First-principles data

Q: What does r2SCAN+rVV10 give for monoclinic C8H16CuF6N4O4V [P2/c, no. 13]?
A: The energy above the ground-state hull is 207 meV per atom, the atomization energy per atom is 4.45 eV atom⁻¹ and the mass density is 1.97 g/cc.

Q: What does r²SCAN give for cubic Ba2ScTeO6 [Fm-3m, no. 225]?
A: The calculated band gap in the presence of spin-orbit coupling is 0.00 eV.

Q: What does r²SCAN give for cubic WCr4Ru [F-43m, no. 216]?
A: The nearest-neighbour Cr–Cr distance is 2.33 angstrom, the W–Cr nearest-neighbor distance is 2.77 angstrom and the Cr–Ru nearest-neighbor distance is 2.78 angstrom.

Q: What does r²SCAN give for α-Ta2C [P-3m1, no. 164] (for T = 300 K)?
A: The median heat-carrier speed in the most thermally conductive direction is 1.5 km/s and the τ_median of heat carriers along the axis of largest κ is 110 ps.

Q: What does PBEsol give for LuWO4 [P2/c] (at 20 GPa)?
A: The N(E) within ~0.4 eV of EF is 0.463 states/eV per atom.

Q: What does r²SCAN give for triclinic Sr3Al4O9 [P-1, no. 2] (for T = 600 K)?
A: The grain-interior phonon thermal conductivity parallel to a at 100 nm grain size is 1.4 W m-1 K-1, the b-axis κph within one 100 nm crystallite is 1.8 W m-1 K-1 and the phonon thermal conductivity in the c direction inside one 100 nm grain is 1.8 W m-1 K-1.

Task: estimate the r²SCAN result for cubic ZrFe4Sn [F-43m, no. 216].
Answer: absolute value of the spin moment μS at the Zr site (SOC included) 0.65 μB, absolute value of the spin moment μS at the Fe site (SOC included) 2.78 μB and net spin moment μS from a spin-orbit calculation 9.71 μB per formula unit

Q: What does r²SCAN give for rhombohedral NbMn3 [R-3m, no. 166]?
A: The average QTAIM atomic volume of Nb is 16.6 Å³ and the average QTAIM atomic volume of Mn is 13.8 Å³.

Q: What does r2SCAN+rVV10 give for monoclinic Y4BiAs2Te [P2/m, no. 10]?
A: The mean Bader charge on yttrium atoms is 1.75 e, the mean Bader charge on bismuth atoms is -1.67 e, the mean Bader charge on arsenic atoms is -1.95 e and the mean Bader charge on tellurium atoms is -1.44 e.

Q: What does r²SCAN give for the Cu–Sb antisite pair in famatinite-type Cu3SbSe4 (charge: 0)?
A: The formation energy of a pair of neighbouring anti-site defects is 1.40 eV.

Task: estimate the r2SCAN+rVV10 result for monoclinic Tl2PbPuSe4 [P2/m, no. 10].
Answer: largest spin magnetic moment in an atom-centered sphere 4.36 μB

Q: What does r2SCAN+rVV10 give for orthorhombic Ca3As4 [Fdd2, no. 43]?
A: The energy above the ground-state hull is 3 meV per atom, the atomization energy per atom is 3.82 eV atom⁻¹ and the mass density is 4.08 g/cc.

Q: What does r²SCAN give for LiEuO2 [Pnma]?
A: The n-type DOS effective mass is 5.3 m₀, the effective density of states in the conduction band at room temperature is 3.1e+20 cm⁻³, the energy difference from the first conduction band to the next with the same spin is 0.00 eV, the separation between the spin-up and spin-down conduction band minima is 3.81 eV, the hole eff. mass is 2.1 m₀ and the density of states effective mass of holes is 1.5 m₀.

Task: estimate the r2SCAN+rVV10 with HSE06 band edges result for a TiGe2(010) (Fddd) contact to SrS(100) (Fm-3m) (remark: this method failed a lab check: a barrier's change between two metals on one substrate).
Answer: electron Schottky barrier 0.89 eV and hole Schottky barrier 2.53 eV

Q: What does r2SCAN+rVV10 with HSE06 band edges give for V_S in orthorhombic Sc2TeS2 [Immm, no. 71] (under the most favorable growth conditions for the defect) (remark: further charges may be stable)?
A: The energy of formation for net charge +2 with the electron chemical potential at the VBM is 0.45 eV, the energy of formation for net charge +1 with the electron chemical potential at the VBM is 1.31 eV and the energy of formation for net charge 0 with the electron chemical potential at the VBM is 2.54 eV.

Q: What does r²SCAN give for cubic ScRuPdAl [F-43m, no. 216]?
A: The Ru–Al nearest-neighbor distance is 2.70 angstrom, the Sc–Pd nearest-neighbor distance is 2.70 angstrom and the Sc–Ru nearest-neighbor distance is 2.70 angstrom.